| formula | space group | functional | result |
|---|---|---|---|
| Pd3Cu2Zn | P-3m1 | PBEsol | volume of the conventional unit cell (6 atoms) 79.08 Å³; volume per atom 13.18 Å³ |
| La3AgO5 | P2_1/m | r2SCAN | cell volume (18 atoms) 321.1 Å³ |
| LiCd2GaTe4 | I-4 | r2SCAN | volume of the conventional unit cell (Z = 2) 515.4 Å³ |
| CuPt-ordered Ga2PAs | - | rSCAN | volume of the conventional unit cell (hexagonal axes) 260.4 Å³; number of atoms in the cell 12 |
| C8H8BrNO2 | P21 | rVV10 | volume of the conventional unit cell (Z = 2) 409.8 Å³; volume per atom 10.24 Å³ |
| β-Ga2O3 | C2/m | HSE06 | unit-cell volume (20 atoms) 210.7 Å³; volume per atom 10.53 Å³ |
| MgTiAuZn | F-43m | r2SCAN | unit cell volume (16 atoms) 263.7 Å³; volume per atom 16.48 Å³ |
| TiNiB | Cmcm | PBEsol | cell volume V (Z = 4) 122.9 Å³ |
| HfTi4Te10 | C2/m | r²SCAN+rVV10 | unit-cell volume 839.7 Å³; number of formula units Z 2 |
| Al3SbTe2 | C2/m | r2SCAN | volume of the conventional unit cell 292.4 Å³; number of atoms in the cell 12 |
| La2PAs | R-3m | PBEsol | unit-cell volume (hexagonal axes) 331.0 Å³; number of formula units Z 3 |
| Nb3Co2NiSi3 | P3m1 | r2SCAN | volume of the unit cell (9 atoms) 135.7 Å³; volume per atom 15.08 Å³ |